Calculated properties

crystal, symmetry, system, measured, method, remark, result
alpha-Mg2P2O7, P21/c, -, -, r²SCAN, -, electron Frohlich coupling 2.16; electron polaron binding 180 meV; electron polaron mass 0.74 m_e; hole Frohlich coupling 6.07; mean longitudinal polar phonon 81 meV
C12H16Br2N4NiO4, P21/c, -, -, r2SCAN+rVV10, -, energy above hull 144 meV/atom; cohesive energy 4.71 eV/atom; density 2.06 g/cm³
Er-Pt-Ga compound Er₃Pt₂Ga₉, "Immm, no. 71", -, -, r²SCAN, -, bulk modulus 102 GPa
SnGeSi4N8, I-4, -, -, r²SCAN, -, elastic constant C13 187.2 GPa; elastic constant C33 299.6 GPa; elastic constant C44 173.4 GPa; Poisson's ratio (Hill average) 0.276; Vickers hardness (empirical estimate) 18.70 GPa; longitudinal speed of sound in a polycrystal 9.307 km/s
BaSrCeZrO6, P-1, -, -, r²SCAN, -, shear modulus 63 GPa; Young's modulus 163 GPa
HgCdSe₄C₄N₄, "I4̄, no. 82", -, -, r²SCAN, -, "electrons per atom (filled shells, N 2p) 3.8; band centre from the valence band top (filled shells, N 2p) -3.98 eV; electrons per atom (filled shells, Se 4p) 4.2; band centre from the valence band top (filled shells, Se 4p) -1.85 eV"
rock-salt TiN, "Fm3̄m, no. 225", ε_biax = -1.2% in the (111) plane, unstrained TiN (Fm-3m): resistivity = 21.7 μΩ cm (bulk), r²SCAN, -, resistivity at 300 K 15.2 μΩ cm
normal spinel In₂MgS₄, -, Vac_S center, -, DD-RSH-CAM, further charges may be stable, transition level above valence band (+2/0) 2.39 eV; transition level below conduction band (+2/0) 0.94 eV